{"formula": "Ba2SrAs4", "sg": "Fdd2", "case": "substitutional tin on the arsenic site, site 16b at 0.08 0 0.01", "xc": "DFT-HSE06", "E(1+/0) - E_VBM [eV]": 0.07, "E_CBM - E(1+/0) [eV]": 1.11, "E(0/1-) - E_VBM [eV]": 0.71, "E_CBM - E(0/1-) [eV]": 0.47}